Calculated properties

r2SCAN gives Ag$_8$Ru$_8$O$_{27}$ (R3m, rhombohedral) a unit cell volume (hexagonal axes, 129 atoms) of 1548 Å³.

PBEsol predicts that ZrNb$_2$CN$_2$ (I4/mmm, tetragonal) has a cell volume V of 134.0 Å³ and a number of formula units Z of 2.

r2SCAN gives cubic Laves phase ThIr$_2$ a unit cell volume of 452.1 Å³ and a number of atoms in the cell of 24.

r2SCANh gives LaAsS (Pnma, orthorhombic) a unit cell volume (24 atoms) of 581.3 Å³.